{"formula": "Ba2SeO5", "sg": "I4mm, tetragonal", "case": "electrons", "xc": "r²SCAN + spin-orbit coupling", "S at carrier concentration 1e+18 cm⁻³ and T = 600 K [uV/K]": -534, "S at carrier concentration 1e+19 cm⁻³ and T = 600 K [uV/K]": -337, "S at carrier concentration 1e+20 cm⁻³ and T = 600 K [uV/K]": -156, "S at carrier concentration 1e+21 cm⁻³ and T = 600 K [uV/K]": -47}
{"formula": "Au2BaS2", "sg": "I41/amd, tetragonal", "case": "electrons", "xc": "r²SCAN + spin-orbit coupling", "S at carrier concentration 1e+18 cm⁻³ and T = 600 K [uV/K]": -559, "S at carrier concentration 1e+19 cm⁻³ and T = 600 K [uV/K]": -362, "S at carrier concentration 1e+20 cm⁻³ and T = 600 K [uV/K]": -176, "S at carrier concentration 1e+21 cm⁻³ and T = 600 K [uV/K]": -56}
{"formula": "Y2GeO5", "sg": "P21/c, monoclinic", "case": "holes", "xc": "HSE06 + spin-orbit coupling", "S at carrier concentration 1e+18 cm⁻³ and T = 600 K [uV/K]": 760, "S at carrier concentration 1e+19 cm⁻³ and T = 600 K [uV/K]": 562, "S at carrier concentration 1e+20 cm⁻³ and T = 600 K [uV/K]": 363, "S at carrier concentration 1e+21 cm⁻³ and T = 600 K [uV/K]": 161}
{"formula": "ZnSr2Te2F2", "sg": "P-4m2, tetragonal", "case": "holes", "xc": "HSE06 + spin-orbit coupling", "S at carrier concentration 1e+18 cm⁻³ and T = 600 K [uV/K]": 646, "S at carrier concentration 1e+19 cm⁻³ and T = 600 K [uV/K]": 449, "S at carrier concentration 1e+20 cm⁻³ and T = 600 K [uV/K]": 267, "S at carrier concentration 1e+21 cm⁻³ and T = 600 K [uV/K]": 135}
{"formula": "Sn3SeS3", "sg": "P21/m, monoclinic", "case": "holes", "xc": "HSE06 + spin-orbit coupling", "S at carrier concentration 1e+18 cm⁻³ and T = 600 K [uV/K]": 70, "S at carrier concentration 1e+19 cm⁻³ and T = 600 K [uV/K]": 213, "S at carrier concentration 1e+20 cm⁻³ and T = 600 K [uV/K]": 111, "S at carrier concentration 1e+21 cm⁻³ and T = 600 K [uV/K]": 18}
{"formula": "CuLaBaTe2Se", "sg": "Cmcm, orthorhombic", "case": "holes", "xc": "HSE06 + spin-orbit coupling", "S at carrier concentration 1e+18 cm⁻³ and T = 600 K [uV/K]": 581, "S at carrier concentration 1e+19 cm⁻³ and T = 600 K [uV/K]": 385, "S at carrier concentration 1e+20 cm⁻³ and T = 600 K [uV/K]": 201, "S at carrier concentration 1e+21 cm⁻³ and T = 600 K [uV/K]": 63}
{"formula": "AuGeAs", "sg": "C2", "case": "holes", "xc": "r²SCAN + spin-orbit coupling", "remark": "The undoped crystal's own electrons and holes change the coefficient by 10 μV/K or more up to 10¹⁹ per cm³ at 600 K and up to 10²⁰ at 900 K, and the second set's often at heavier doping and lower temperature too. Those values hang on the gap, and on giving electrons and holes the same relaxation time. r2SCAN usually makes a gap too narrow. HSE06 gives these bands a gap of 0.46 eV", "S at carrier concentration 1e+18 cm⁻³ and T = 600 K [uV/K]": 72, "S at carrier concentration 1e+19 cm⁻³ and T = 600 K [uV/K]": 310, "S at carrier concentration 1e+20 cm⁻³ and T = 600 K [uV/K]": 184, "S at carrier concentration 1e+21 cm⁻³ and T = 600 K [uV/K]": 81}
{"formula": "C6H4Ag2N4", "sg": "P21/c", "case": "electrons", "xc": "HSE06 + spin-orbit coupling", "S at carrier concentration 1e+18 cm⁻³ and T = 600 K [uV/K]": -651, "S at carrier concentration 1e+19 cm⁻³ and T = 600 K [uV/K]": -452, "S at carrier concentration 1e+20 cm⁻³ and T = 600 K [uV/K]": -254, "S at carrier concentration 1e+21 cm⁻³ and T = 600 K [uV/K]": -69}
{"formula": "AlZnAsSe", "sg": "R3m, rhombohedral", "case": "electrons", "xc": "r²SCAN + spin-orbit coupling", "S at carrier concentration 1e+18 cm⁻³ and T = 600 K [uV/K]": -342, "S at carrier concentration 1e+19 cm⁻³ and T = 600 K [uV/K]": -162, "S at carrier concentration 1e+20 cm⁻³ and T = 600 K [uV/K]": -88}
{"formula": "Ca2BaS3", "sg": "P-3m1, trigonal", "case": "holes", "xc": "r²SCAN + spin-orbit coupling", "S at carrier concentration 1e+18 cm⁻³ and T = 600 K [uV/K]": 630, "S at carrier concentration 1e+19 cm⁻³ and T = 600 K [uV/K]": 433, "S at carrier concentration 1e+20 cm⁻³ and T = 600 K [uV/K]": 250, "S at carrier concentration 1e+21 cm⁻³ and T = 600 K [uV/K]": 107}
{"formula": "alpha-BiB3O6", "sg": "C2", "case": "holes", "xc": "r²SCAN + spin-orbit coupling", "S at carrier concentration 1e+18 cm⁻³ and T = 600 K [uV/K]": 723, "S at carrier concentration 1e+19 cm⁻³ and T = 600 K [uV/K]": 525, "S at carrier concentration 1e+20 cm⁻³ and T = 600 K [uV/K]": 327, "S at carrier concentration 1e+21 cm⁻³ and T = 600 K [uV/K]": 143}
{"formula": "YN3O9", "sg": "P21/c, monoclinic", "case": "electrons", "xc": "r²SCAN + spin-orbit coupling", "S at carrier concentration 1e+18 cm⁻³ and T = 600 K [uV/K]": -699, "S at carrier concentration 1e+19 cm⁻³ and T = 600 K [uV/K]": -500, "S at carrier concentration 1e+20 cm⁻³ and T = 600 K [uV/K]": -303, "S at carrier concentration 1e+21 cm⁻³ and T = 600 K [uV/K]": -113}
{"formula": "Ni2BaS4", "sg": "P21/m, monoclinic", "case": "holes", "xc": "r²SCAN + spin-orbit coupling", "remark": "The undoped crystal's own electrons and holes change the coefficient by 10 μV/K or more up to 10¹⁸ per cm³ at 600 K and up to 10²⁰ at 900 K, and the second set's often at heavier doping and lower temperature too. Those values, of which some even have their sign reversed, hang on the gap, and on giving electrons and holes the same relaxation time. r2SCAN usually makes a gap too narrow. HSE06 gives these bands a gap of 1.95 eV", "S at carrier concentration 1e+18 cm⁻³ and T = 600 K [uV/K]": 520, "S at carrier concentration 1e+19 cm⁻³ and T = 600 K [uV/K]": 540, "S at carrier concentration 1e+20 cm⁻³ and T = 600 K [uV/K]": 345, "S at carrier concentration 1e+21 cm⁻³ and T = 600 K [uV/K]": 154}
{"formula": "Ba3SiS5", "sg": "Pnma, orthorhombic", "case": "holes", "xc": "HSE06 + spin-orbit coupling", "S at carrier concentration 1e+18 cm⁻³ and T = 600 K [uV/K]": 759, "S at carrier concentration 1e+19 cm⁻³ and T = 600 K [uV/K]": 560, "S at carrier concentration 1e+20 cm⁻³ and T = 600 K [uV/K]": 363, "S at carrier concentration 1e+21 cm⁻³ and T = 600 K [uV/K]": 167}
{"formula": "In4IrSr", "sg": "Pmma, orthorhombic", "case": "electrons", "xc": "r²SCAN + spin-orbit coupling", "remark": "The undoped crystal's own electrons and holes change the coefficient by 10 μV/K or more up to 10²¹ per cm³ at 300 K, up to 10²¹ at 600 K and up to 10²¹ at 900 K, and the second set's often at heavier doping and lower temperature too. Those values, of which some even have their sign reversed, hang on the overlap, and on giving electrons and holes the same relaxation time. HSE06 gives these bands no gap", "S at carrier concentration 1e+18 cm⁻³ and T = 600 K [uV/K]": 3, "S at carrier concentration 1e+19 cm⁻³ and T = 600 K [uV/K]": 3, "S at carrier concentration 1e+20 cm⁻³ and T = 600 K [uV/K]": 4, "S at carrier concentration 1e+21 cm⁻³ and T = 600 K [uV/K]": 6}
{"formula": "Ag2MgGeS4", "sg": "I-4", "case": "holes", "xc": "r²SCAN + spin-orbit coupling", "S at carrier concentration 1e+18 cm⁻³ and T = 600 K [uV/K]": 792, "S at carrier concentration 1e+19 cm⁻³ and T = 600 K [uV/K]": 593, "S at carrier concentration 1e+20 cm⁻³ and T = 600 K [uV/K]": 395, "S at carrier concentration 1e+21 cm⁻³ and T = 600 K [uV/K]": 197}
{"formula": "Cd2Zn2TeSe3", "sg": "C2", "case": "holes", "xc": "r²SCAN + spin-orbit coupling", "S at carrier concentration 1e+18 cm⁻³ and T = 600 K [uV/K]": 588, "S at carrier concentration 1e+19 cm⁻³ and T = 600 K [uV/K]": 392, "S at carrier concentration 1e+20 cm⁻³ and T = 600 K [uV/K]": 210, "S at carrier concentration 1e+21 cm⁻³ and T = 600 K [uV/K]": 82}
{"formula": "InPt5As", "sg": "P4/mmm, tetragonal", "case": "electrons", "xc": "r²SCAN + spin-orbit coupling", "remark": "The undoped crystal's own electrons and holes change the coefficient by 10 μV/K or more up to 10²¹ per cm³ at 300 K, up to 10²¹ at 600 K and up to 10²¹ at 900 K, and the second set's often at heavier doping and lower temperature too. Those values hang on the overlap, and on giving electrons and holes the same relaxation time. r2SCAN can close a real gap. HSE06 gives these bands no gap", "S at carrier concentration 1e+18 cm⁻³ and T = 600 K [uV/K]": -5, "S at carrier concentration 1e+19 cm⁻³ and T = 600 K [uV/K]": -5, "S at carrier concentration 1e+20 cm⁻³ and T = 600 K [uV/K]": -6, "S at carrier concentration 1e+21 cm⁻³ and T = 600 K [uV/K]": -17}
{"formula": "Ba2P7Br", "sg": "P21/m, monoclinic", "case": "electrons", "xc": "HSE06 + spin-orbit coupling", "S at carrier concentration 1e+18 cm⁻³ and T = 600 K [uV/K]": -626, "S at carrier concentration 1e+19 cm⁻³ and T = 600 K [uV/K]": -428, "S at carrier concentration 1e+20 cm⁻³ and T = 600 K [uV/K]": -240, "S at carrier concentration 1e+21 cm⁻³ and T = 600 K [uV/K]": -91}
{"formula": "Ba3P4O13", "sg": "P-1", "case": "holes", "xc": "HSE06 + spin-orbit coupling", "remark": "The holes are so heavy that they may hop rather than move in bands, which the calculation assumes", "S at carrier concentration 1e+18 cm⁻³ and T = 600 K [uV/K]": 772, "S at carrier concentration 1e+19 cm⁻³ and T = 600 K [uV/K]": 574, "S at carrier concentration 1e+20 cm⁻³ and T = 600 K [uV/K]": 375, "S at carrier concentration 1e+21 cm⁻³ and T = 600 K [uV/K]": 176}
{"formula": "ZnSe", "sg": "Fm-3m, cubic", "case": "electrons", "xc": "r²SCAN + spin-orbit coupling", "remark": "The undoped crystal's own electrons and holes change the coefficient by 10 μV/K or more up to 10²⁰ per cm³ at 300 K, up to 10²⁰ at 600 K and up to 10²¹ at 900 K, and the second set's often at heavier doping and lower temperature too. Those values, of which some even have their sign reversed, hang on the overlap, and on giving electrons and holes the same relaxation time. r2SCAN can close a real gap. HSE06 gives these bands no gap", "S at carrier concentration 1e+18 cm⁻³ and T = 600 K [uV/K]": 48, "S at carrier concentration 1e+19 cm⁻³ and T = 600 K [uV/K]": 48, "S at carrier concentration 1e+20 cm⁻³ and T = 600 K [uV/K]": 44, "S at carrier concentration 1e+21 cm⁻³ and T = 600 K [uV/K]": -18}
{"formula": "BiAsSe3", "sg": "P21/m, monoclinic", "case": "electrons", "xc": "HSE06 + spin-orbit coupling", "S at carrier concentration 1e+18 cm⁻³ and T = 600 K [uV/K]": -70, "S at carrier concentration 1e+19 cm⁻³ and T = 600 K [uV/K]": -295, "S at carrier concentration 1e+20 cm⁻³ and T = 600 K [uV/K]": -170, "S at carrier concentration 1e+21 cm⁻³ and T = 600 K [uV/K]": -47}
{"formula": "ZnBeSi2P4", "sg": "I-4, tetragonal", "case": "electrons", "xc": "r²SCAN + spin-orbit coupling", "S at carrier concentration 1e+18 cm⁻³ and T = 600 K [uV/K]": -601, "S at carrier concentration 1e+19 cm⁻³ and T = 600 K [uV/K]": -403, "S at carrier concentration 1e+20 cm⁻³ and T = 600 K [uV/K]": -213, "S at carrier concentration 1e+21 cm⁻³ and T = 600 K [uV/K]": -73}
{"formula": "Li6NaRbSi2O8", "sg": "C2/m, monoclinic", "case": "holes", "xc": "r²SCAN + spin-orbit coupling", "remark": "The holes are so heavy that they may hop rather than move in bands, which the calculation assumes", "S at carrier concentration 1e+18 cm⁻³ and T = 600 K [uV/K]": 780, "S at carrier concentration 1e+19 cm⁻³ and T = 600 K [uV/K]": 582, "S at carrier concentration 1e+20 cm⁻³ and T = 600 K [uV/K]": 383, "S at carrier concentration 1e+21 cm⁻³ and T = 600 K [uV/K]": 184}
{"formula": "NaPTeO5", "sg": "P-1, triclinic", "case": "holes", "xc": "r²SCAN + spin-orbit coupling", "S at carrier concentration 1e+18 cm⁻³ and T = 600 K [uV/K]": 727, "S at carrier concentration 1e+19 cm⁻³ and T = 600 K [uV/K]": 529, "S at carrier concentration 1e+20 cm⁻³ and T = 600 K [uV/K]": 331, "S at carrier concentration 1e+21 cm⁻³ and T = 600 K [uV/K]": 140}
{"formula": "Mg3Rb4H10", "sg": "Cmce, orthorhombic", "case": "holes", "xc": "r²SCAN + spin-orbit coupling", "S at carrier concentration 1e+18 cm⁻³ and T = 600 K [uV/K]": 731, "S at carrier concentration 1e+19 cm⁻³ and T = 600 K [uV/K]": 532, "S at carrier concentration 1e+20 cm⁻³ and T = 600 K [uV/K]": 335, "S at carrier concentration 1e+21 cm⁻³ and T = 600 K [uV/K]": 147}
{"formula": "AlRbAs2O7", "sg": "P-1, triclinic", "case": "electrons", "xc": "HSE06 + spin-orbit coupling", "S at carrier concentration 1e+18 cm⁻³ and T = 600 K [uV/K]": -488, "S at carrier concentration 1e+19 cm⁻³ and T = 600 K [uV/K]": -293, "S at carrier concentration 1e+20 cm⁻³ and T = 600 K [uV/K]": -121}
{"formula": "thortveitite-type Y2Si2O7", "case": "holes", "xc": "HSE06 + spin-orbit coupling", "S at carrier concentration 1e+18 cm⁻³ and T = 600 K [uV/K]": 787, "S at carrier concentration 1e+19 cm⁻³ and T = 600 K [uV/K]": 589, "S at carrier concentration 1e+20 cm⁻³ and T = 600 K [uV/K]": 392, "S at carrier concentration 1e+21 cm⁻³ and T = 600 K [uV/K]": 203}
{"formula": "GaScZnO4", "sg": "R3m, rhombohedral", "case": "holes", "xc": "r²SCAN + spin-orbit coupling", "S at carrier concentration 1e+18 cm⁻³ and T = 600 K [uV/K]": 746, "S at carrier concentration 1e+19 cm⁻³ and T = 600 K [uV/K]": 548, "S at carrier concentration 1e+20 cm⁻³ and T = 600 K [uV/K]": 350, "S at carrier concentration 1e+21 cm⁻³ and T = 600 K [uV/K]": 159}
{"formula": "AlInP2", "sg": "I-42d, tetragonal", "case": "holes", "xc": "HSE06 + spin-orbit coupling", "S at carrier concentration 1e+18 cm⁻³ and T = 600 K [uV/K]": 658, "S at carrier concentration 1e+19 cm⁻³ and T = 600 K [uV/K]": 460, "S at carrier concentration 1e+20 cm⁻³ and T = 600 K [uV/K]": 269, "S at carrier concentration 1e+21 cm⁻³ and T = 600 K [uV/K]": 106}
{"formula": "Sr2NCl", "sg": "R-3m, rhombohedral", "case": "electrons", "xc": "HSE06 + spin-orbit coupling", "S at carrier concentration 1e+18 cm⁻³ and T = 600 K [uV/K]": -619, "S at carrier concentration 1e+19 cm⁻³ and T = 600 K [uV/K]": -421, "S at carrier concentration 1e+20 cm⁻³ and T = 600 K [uV/K]": -230, "S at carrier concentration 1e+21 cm⁻³ and T = 600 K [uV/K]": -82}
{"formula": "monoclinic Mo2HfO8", "sg": "C2/c, monoclinic", "case": "holes", "xc": "HSE06 + spin-orbit coupling", "S at carrier concentration 1e+18 cm⁻³ and T = 600 K [uV/K]": 808, "S at carrier concentration 1e+19 cm⁻³ and T = 600 K [uV/K]": 609, "S at carrier concentration 1e+20 cm⁻³ and T = 600 K [uV/K]": 411, "S at carrier concentration 1e+21 cm⁻³ and T = 600 K [uV/K]": 216}